Computed values

[DFT (PBE)] double perovskite Sr₂TmNbO₆: ΔE_f = -3.1 eV per atom
[SevenNet-l3i5 (machine-learned potential)] BaSrTi₂S₆ (P4/mmm): polycrystalline shear modulus in the Voigt-Reuss-Hill approximation = 31.79 GPa, Hill Young's modulus E_H = 84.41 GPa, C11 = 136.5 GPa, C12 = 55.84 GPa, C13 = 52.39 GPa, C33 = 139.8 GPa